Computed values

Compound  Space group  Functional  Result
NiH3IO6·6H2O  Pc  r²SCAN+rVV10  formation energy -0.97 eV per atom
BiGaSe  P3m1  HSE06  calculated band gap 0.00 eV